Simulation summary

- MgS (magnesium sulfide) in R3m, rhombohedral, native Mg interstitial (Mgᵢ): r²SCAN with HSE06 band edges (remark: further charges may be stable) unpaired electron count at charge +2 0.00, unpaired electron count at charge +1 1, unpaired electron count at charge 0 0.00
- Pd₂O₂F₃ in C2/c, monoclinic: r²SCAN D(E_F) 0.19 per eV per atom
- InGaAlAs3 in Imm2: DD-r²SCANH calculated direct band gap 1.396 eV
- LaH₂I in P3̄m1, trigonal: HSE06+D3 volume per atom 20.8 Å^3/atom
- NiSbO₂ in C222₁, orthorhombic, uniaxial ε_[100] = +3%, ε_⊥ = 0: PBEsol min. optical phonon freq. at Γ (imag. as negative) 47.89 1/cm
- Lu2O3 in Ia-3: r²SCAN average phonon frequency of the Lu atoms 143 1/cm, average phonon frequency of the O atoms 426 1/cm
- Mg₄Sb₂O₉ in P3̄c1, trigonal, native O interstitial (Oᵢ), at the allowed chemical potentials that minimize its formation energy: r²SCAN with HSE06 band edges formation energy (E_F = E_g/2) 3.38 eV
- SnScCo₂O₆ in R3, rhombohedral: r²SCAN+U and HSE06 high-frequency relative permittivity 4.73, ionic dielectric constant 7.89, real part of the refractive index 2.17, birefringence 0.063, normal-incidence reflectivity from ε_∞ 0.137, electronic contribution to the polarizability 14.2 Å³ per formula unit
- Sr₂Te₃O₈ in C2/c, monoclinic, CB electrons: r²SCAN + spin-orbit coupling thermopower at 600 K for a doping level of 1e+18 cm⁻³ -707 μV K⁻¹, thermopower at 600 K for a doping level of 1e+19 cm⁻³ -509 μV K⁻¹, thermopower at 600 K for a doping level of 1e+20 cm⁻³ -311 μV K⁻¹, thermopower at 600 K for a doping level of 1e+21 cm⁻³ -119 μV K⁻¹
- Hf₄SrTe₈ in C2/m, monoclinic: r²SCAN+rVV10 mean atoms-in-molecules (AIM) charge on Sr 1.48 e, mean atoms-in-molecules (AIM) charge on Hf 1.75 e, mean atoms-in-molecules (AIM) charge on Te -1.06 e
- AgCd2InSe4 in I-42m, Mg on In's site, in the growth that favours it most: r²SCAN+rVV10 with HSE06 band edges formation energy (E_F = E_g/2) 0.59 eV
- SnInF₃ in Cmcm, orthorhombic: HSE06 high-frequency relative permittivity 4.26, real part of the refractive index 2.07, birefringence 0.176, normal-incidence reflectivity from ε_∞ 0.121, electronic contribution to the polarizability 11.5 Å³ per formula unit
- C28H24N2O2S in C2: r²SCAN+rVV10 formation energy relative to the convex hull 192 meV/atom, energy of cohesion 5.15 eV atom⁻¹, theoretical density 1.40 g/cm^3
- (210) zinc silicate-III surface in Pnma, orthorhombic, outermost layer O, subsurface Zn and O: r²SCAN O surface-atom displacement along the outward normal, referenced to the slab center 0.01 Å
- Ga₄Rh₄Sr₃ in I4̄3m, cubic: r²SCAN mean atoms-in-molecules (AIM) charge on Sr 1.36 e, mean atoms-in-molecules (AIM) charge on Rh -0.94 e, mean atoms-in-molecules (AIM) charge on Ga -0.08 e
- ScNiIrSn in F-43m: r²SCAN intraband plasma frequency 2.21 eV, rms band velocity at the Fermi level 2.39 ×10⁵ m/s, figure of merit ρ_0λ 30.8 ×10⁻¹⁶ Ω m²
- Ga₃Zn₄Ag in C2/m, monoclinic: r²SCAN bulk modulus B 70 GPa
- HgCdSTe in P3m1, trigonal, biaxial ε_∥ = +1%, (112̄0) plane: r²SCAN out-of-plane strain normal to (112̄0) -1.065 %
- Al₂GaAuCa in I4mm, tetragonal: r²SCAN principal component of the electric field gradient at the calcium site 1.62 ×10²¹ V/m², quadrupole asymmetry parameter for calcium 0.00, modulus of the calcium nuclear quadrupole coupling e²Qq/h 1.60 MHz, maximum calcium nuclear quadrupole resonance (NQR) frequency 0.343 MHz, principal component of the electric field gradient at the gallium site -1.88 ×10²¹ V/m², quadrupole asymmetry parameter for gallium 0.00
- Sn₂CrSr₃O₉ in C2/m, monoclinic: r²SCAN+U bulk modulus B 171 GPa
- Ni2Pd5Cu in I4/mmm: r²SCAN net spin moment 0.00 μ_B/atom
- InLaCa₂Te₄ in P2/m, monoclinic: r²SCAN+rVV10 principal component of the electric field gradient at the lanthanum site -4.80 ×10²¹ V/m², quadrupole asymmetry parameter for lanthanum 0.03, modulus of the lanthanum nuclear quadrupole coupling e²Qq/h 23.9 MHz, maximum lanthanum nuclear quadrupole resonance (NQR) frequency 5.12 MHz, principal component of the electric field gradient at the indium site 0.57 ×10²¹ V/m², quadrupole asymmetry parameter for indium 0.20
- Zn₂Ag₂Y in I4/mmm, tetragonal, biaxial ε_∥ = +1.2%, (110) plane: HSEsol calculated bandgap 0.00 eV
- Ni6ZnSn in P-6m2: r²SCAN normalized volume derivative of the magnetic moment, (V/M)(dM/dV) 2.05, incompressibility K 183 GPa
- Bi₂Sc₄SbAs in P2/m, monoclinic: HSE06 calculated E_g^SOC 0.00 eV
- NpCoBaO₆ in P312, trigonal: r²SCAN+U modulus of the oxygen nuclear quadrupole coupling e²Qq/h 3.36 MHz, maximum oxygen nuclear quadrupole resonance (NQR) frequency 0.917 MHz
- TiMnGa2 in P4/mmm: r²SCAN d_NN(Mn–Ga) 2.69 Å, nearest-neighbour Ti–Ti distance 2.79 Å
- SrZr2F10 in C2/c: r²SCAN shifted to the HSE06 gap n(0) 1.50, high-frequency relative permittivity 2.26, real part of the complex refractive index at 589 nm 1.51, static electronic birefringence 0.018, birefringence value (Δn) at λ = 589 nm 0.019, Abbe number (ν_d) 81
- ordered Zr₀.₅Ti₀.₅S₂ in P3̄m1, trigonal: HSE06 calculated bandgap 1.10 eV
- Fe₇Ca₂O₁₁ in C2/m, monoclinic: r²SCAN+U effective mass of holes in the b direction 1.7 m₀
- AuPdBa in P6̄m2, hexagonal: r²SCAN (remark: metallic, and in good metals electrons carry most of the heat) K/μ 3.03, longitudinal speed of sound 3.01 km s⁻¹, v_t 1.44 km s⁻¹, mean sound speed 1.62 km s⁻¹, T_D 160 K, amorphous limit of the lattice thermal conductivity 0.36 W/(m·K)
- NdZn5 in P6/mmm: r²SCAN shear modulus of elasticity 45.8 GPa, modulus of elasticity 117 GPa, Poisson's coefficient ν 0.28, theoretical density 7.57 g/cm^3, incompressibility K 87.1 GPa, universal anisotropy 0.73